Conduction electrons in KAl(BH4)4 in Fddd was studied in HSE06 + SOC, where its thermopower S with 1e+18 carriers/cm³ at 900 K equals -756 uV/K, its thermopower S with 1e+19 carriers/cm³ at 900 K equals -557 uV/K, its thermopower S with 1e+20 carriers/cm³ at 900 K equals -360 uV/K and its thermopower S with 1e+21 carriers/cm³ at 900 K equals -167 uV/K.